First-principles data

In2PdPt [Fm-3m, no. 225], compare: mixture; DFT (PBEsol); GGA-PBEsol atomic volume 17.26 Å3/atom; E_form at the PBEsol level -0.481 eV atom⁻¹